Simulation summary

At the r2SCAN meta-GGA level, a (100)-oriented surface of B1 Fe2 Si1 Y1 (I4mm) (7.4-Å-thick slab) shows a vacuum work function of 3.8 eV. According to r2SCAN meta-GGA, a (103)-oriented surface of EuRh$_{2}$P$_{2}$ (europium rhodium phosphide) (I4/mmm) (top layer Rh, then P) has a vacuum work function of 3.5 eV. At the r2SCAN meta-GGA level, a (101)-oriented surface of CoGaGe (cobalt gallium germanide) (Pnma) (without spin polarization) shows a vacuum work function of 4.4 eV. According to r2SCAN meta-GGA, a (100)-oriented surface of ScPtSi (scandium platinum silicide) (Pnma) (top layer PtSi, then PtSi) has a vacuum work function of 5.0 eV. According to r2SCAN meta-GGA, a (001)-oriented surface of FeNiP$_{6}$ (iron nickel phosphide) (C2/m) (top layer 2 P, then Ni$_{2}$P$_{2}$) has a vacuum work function of 5.2 eV. According to r2SCAN meta-GGA, a (010)-oriented surface of AgCu$_{9}$ intermetallic (C2/m) (5.4-Å-thick slab) has a vacuum work function of 4.6 eV. According to r2SCAN meta-GGA, a (11$\bar{2}$)-oriented surface of Ag$_{3}$Au$_{7}$ intermetallic (C2/m) has a vacuum work function of 4.9 eV. At the r2SCAN meta-GGA level, a (0001) film of Mg4PdAu2 (about 15 Å thick (on the ordered crystal's own axes)) shows a vacuum work function of 3.5 eV. According to r2SCAN meta-GGA, a (100)-oriented surface of Nb$_{2}$MoRh intermetallic (P4/mmm) (top layer half a plane of MoRh, then 2 Nb) has a vacuum work function of 3.7 eV. At the DFT (PBEsol) level, a (001)-oriented surface of MnCu$_{2}$Zn$_{6}$ intermetallic (C2/m) (11.3-Å-thick slab) (remark: not the ground state) shows a vacuum work function of 4.4 eV. According to r2SCAN meta-GGA, a (001)-oriented surface of LaRu$_{2}$RhB$_{2}$ (lanthanum ruthenium rhodium boride) (Cmmm) (top layer LaB$_{2}$, then Ru$_{2}$Rh) has a vacuum work function of 1.8 eV. At the r2SCAN meta-GGA level, a (041)-oriented surface of Co$_{2}$AlB$_{2}$ (cobalt aluminum boride) (Cmmm) shows a vacuum work function of 4.9 eV. According to r2SCAN meta-GGA, a (310)-oriented surface of U$_{2}$Pt$_{3}$Al intermetallic (C2/m) has a vacuum work function of 3.5 eV. At the SCAN+rVV10 level, a (101)-oriented surface of BaSc$_{2}$As$_{2}$ (barium scandium arsenide) (I4/mmm) (12.5-Å-thick slab) shows a vacuum work function of 3.2 eV. At the r2SCAN meta-GGA level, a (100)-oriented surface of LiMgPdSn-type CrFeCoGa (top layer FeCo, then CrGa) shows a vacuum work function of 4.0 eV. According to HSE06 hybrid DFT, the (110) surface of Ca4ZrPd5 (P4/mmm) (9.7 Å film) has a vacuum work function of 3.1 eV. According to HSE06 hybrid DFT, a (110)-oriented slab of La$_{2}$AgCu intermetallic (ca. 8 Å thick, outermost silver exchanged for gold) has a vacuum work function of 2.9 eV. According to r2SCAN meta-GGA, a (0001)-oriented surface of GaAlO$_{2}$ (gallium aluminum oxide) (R$\bar{3}$m) (top layer half a plane of Ga, then O) has a vacuum work function of 4.3 eV. According to r2SCAN meta-GGA, a (110)-oriented surface of NaCl-type zirconium monoarsenide (top layer ZrAs, then ZrAs) has a vacuum work function of 3.9 eV. According to r²SCAN+rVV10, a (100)-oriented surface of Ge1 Sc1 Se5 Sr2 (Cmc2$_{1}$) (top layer half a plane of Ge1 Sc1 Se5 Sr2, then Ge1 Sc1 Se5 Sr2) has a vacuum work function of 4.5 eV. According to r2SCAN meta-GGA, a (110)-oriented surface of ZrTi$_{4}$Mn intermetallic (C2/m) (7.8-Å-thick slab) (remark: doubtful: the cells may differ in a second way, such as a distortion that only some of them made, so their differences needn't come from the stated change) has a vacuum work function of 3.9 eV. At the r²SCAN+D3(BJ)-ATM level, a (010)-oriented surface of Mo$_{6}$Ag intermetallic (Fmmm) (11.0-Å-thick slab) shows a vacuum work function of 4.6 eV. At the N12 level, the (010) surface of Mg3Au2Zn4 (C2/m) (8.5 Å film) shows a vacuum work function of 3.8 eV. According to r2SCAN meta-GGA, a (110)-oriented surface of CaRu$_{2}$Al$_{10}$ intermetallic (Cmcm) (top layer 3 Al, then 2 Al) has a vacuum work function of 4.0 eV.